We ran PBEsol on monoclinic U2Mo2C3 (C2/m, no. 12) (wavelength: 633, thickness: 10) and found that its volume-normalized absorption cross-section of a small spherical particle in water, averaged over λ = 400–700 nm is 11.4 μm² per μm³, its volume-normalized absorption cross-section of a small spherical particle in water, averaged over λ = 700–1350 nm is 4.0 μm² per μm³ and its imaginary part of the interband dielectric function averaged over 800–2500 nm is 51.4.